Formula & Space group & System & Method & Remark & Result \\
\hline
C$_7$H$_4$OCl$_2$ & P2$_1$, No. 4 & - & r²SCAN+rVV10 & - & electron density of states mass 3.7 m_e; effective density of conduction states at 300 K 1.8e+20 per cm³; distance to the next conduction band 0.00 eV; hole mass 3.2 m_e; hole density of states mass 4.4 m_e; effective density of valence states at 300 K 2.3e+20 per cm³ \\
(110) Ta$_2$Zn$_3$O$_8$ surface & C2/c, No. 15 & terminated by 2 O over Zn & r2SCAN & - & filled surface states above valence top 0.15 eV; tensile surface stress averaged over directions -0.2 N/m \\
InZn$_2$Sc$_8$ & C2/m, No. 12 & - & r2SCAN & - & net moment 0.03 μB/atom \\
Al$_2$NiHf & P4/mmm, No. 123 & - & r2SCAN & - & nearest neighbours (Ni–Al) 2.50 Å; nearest neighbours (Hf–Hf) 2.94 Å \\
Au$_6$YCa$_5$ & Immm, No. 71 & - & r2SCAN & - & electrons per atom (filled shells, Y 4d) 2.4; band centre from the Fermi level (filled shells, Y 4d) -2.51 eV; electrons per atom (filled shells, Au 5d) 9.8; band centre from the Fermi level (filled shells, Au 5d) -4.78 eV \\
Y2Ni3Ga6 & P-62m & - & r2SCAN & - & field gradient Vzz (Y) -1.94 ×10²¹ V/m²; field gradient's asymmetry (Y) 0.00; field gradient Vzz (Ni) 0.93 ×10²¹ V/m²; field gradient's asymmetry (Ni) 0.70; quadrupole coupling size (Ni) 3.63 MHz; highest NQR line (Ni) 1.96 MHz \\
rutile germanium oxide & P4$_2$/mnm, No. 136 & nearest-neighbor V$_{\mathrm{O}}$–Sb$_{\mathrm{Ge}}$ pair & PBE0 & at or just beyond a band edge in HSE06 & transition level above valence band (+1/0) 4.34 eV; transition level below conduction band (+1/0) 0.13 eV \\
YHf2Pd9 & P4/mmm & - & r2SCAN & - & electrons per atom (filled shells, Y 4d) 2.0; band centre from the Fermi level (filled shells, Y 4d) -2.96 eV; electrons per atom (filled shells, Hf 5d) 2.7; band centre from the Fermi level (filled shells, Hf 5d) -3.35 eV; electrons per atom (filled shells, Pd 4d) 9.3; band centre from the Fermi level (filled shells, Pd 4d) -3.19 eV \\
TaSi & P213 & - & r2SCAN & - & absorption of a small sphere in water (400 to 700 nm) 13 μm²/μm³; absorption of a small sphere in water (700 to 1350 nm) 5.4 μm²/μm³ \\
wurtzite MgTe & P63mc & - & Boltzmann equation in r²SCAN+rVV10 & - & share of the lattice thermal conductivity that is tunnelling between modes at 300 K by the Boltzmann equation in r2SCAN 0.24 %; ratio of the best direction's lattice thermal conductivity to the worst's at 300 K by the Boltzmann equation in r2SCAN 1.20; lattice thermal conductivity in its worst direction at 300 K by the Boltzmann equation in r2SCAN 12.61 W/(m K); mean width of the phonons, as a share of their frequency, at 300 K by the Boltzmann equation in r2SCAN 0.93 %; mean lattice thermal conductivity in r2SCAN with dispersion forces at 300 K 13.44 W/(m K) \\
MoRh5 & Cmmm & - & PBEsol & - & volume 13.7 Å³/atom \\
Cs$_2$Ge$_3$Cl$_8$ & C2/m, No. 12 & - & r²SCAN+rVV10 & - & mean electron mass 1.50 m_e \\
Mg$_2$SrAs$_2$ & P-3m1, No. 164 & Mg$_{\mathrm{i}}$, under the most favorable growth conditions for the defect & r²SCAN+rVV10 with HSE06 band edges & further charges may be stable & formation energy with Fermi level at valence band top (charge +2) -1.01 eV; formation energy with Fermi level at valence band top (charge +1) 0.38 eV; formation energy with Fermi level at valence band top (charge 0) 2.05 eV \\
K$_2$NiFeC$_6$N$_6$ & Fm-3m, No. 225 & - & r2SCAN & - & effective density of valence states at 300 K 1.5e+21 per cm³; distance to the next valence band of its spin 0.00 eV; distance to the valence top of the other spin 0.02 eV \\
PdSrSb$_2$ & Cmcm, No. 63 & - & r²SCAN+rVV10 & - & permittivity at 633 nm (ε1) -1.3; permittivity at 633 nm (ε2) 10 \\
chalcopyrite zinc germanium nitride & - & (001) plane strained biaxially by -0.5% & r2SCAN & - & strain normal to the (001) plane 0.548 % \\